OFR2 gives orthorhombic tantalum zirconium nitride (TaZrN2) (space group Pmc21) a unit cell volume of 109.6 Å³ and a number of atoms in the cell of 8.